DFT results

compound; symmetry; theory; result
Li4TeO5; I4/m; DFT-r2SCAN; calculated smallest direct band-gap energy Eg,dir 3.80 eV
monoclinic Cu2SnBr6; C2/m; DFT-HSE06; calculated smallest direct band-gap energy Eg,dir 1.22 eV
CsAcMo2O8; P-3m1; DFT-HSE06; "calculated smallest direct band-gap energy Eg,dir 6.04 eV; volumetric mass density 4.03 g/cm3"
rhombohedral Na2Pt(BO3)2; R-3; DFT-HSE06; calculated smallest direct band-gap energy Eg,dir 3.91 eV